Calculated properties

Sr2LaGe6 (P6/mmm) | r2SCAN | hull distance 79 meV atom⁻¹ | cohesive energy (E_coh) 3.98 eV/atom | DOS at E_F 0.41 per eV per atom | unenhanced Sommerfeld coefficient γ 8.64 mJ/(mol K²) | density 5.51 g/cm3
YMg2ZnSn2 (Pmc21) | r2SCAN | hull distance 118 meV atom⁻¹ | cohesive energy (E_coh) 2.94 eV/atom | DOS at E_F 0.37 per eV per atom | unenhanced Sommerfeld coefficient γ 5.22 mJ/(mol K²) | density 5.21 g/cm3 | formation energy with SOC -0.356 eV/atom